{"formula": "Pb0.36La0.14Te0.5O1.57 glass", "xc": "r²SCAN+rVV10", "remark": "a learned potential made the glass", "S_vib(300 K) [k_B per atom]": 3.49, "vibrational zero-point energy [meV/atom]": 52.9}